Simulation summary

Crystal	Symmetry	Method	Theoretical excess of the optical onset over the energy gap [eV]	Direct absorption onset at α = 10 μm⁻¹ [eV]	α_dir(589 nm) [per μm]	Ideal solar cell efficiency for a 0.5 μm thick absorber with direct absorption only [%]
IrTe₈I₅	#2	r2SCAN+rVV10 shifted to the HSE06 gap	0.06	1.70	35	31.4